Compound; Symmetry; Method; Isotropic average of the static dielectric tensor; Mean polar phonon frequency [meV]; Average phonon energy ⟨ħω⟩ [meV]
GaAl7O12; R-3; r2SCAN; 10.2; 103; 61
Zn3BeO4; Pmn21; r2SCAN; 8.5; 78; 48